PET-OMat-S (machine-learned potential) run on orthorhombic ZrMo3Fe3Sn6 (Cmm2) finished: conventional cell volume = 478.3 Å³, number of atoms in the cell = 26